We ran r²SCAN on olivine-type Mg2SiS4 (space group Pnma) and found that its average Bader charge of Mg is 1.71 e, its average Bader charge of Si is 2.71 e and its average Bader charge of S is -1.53 e.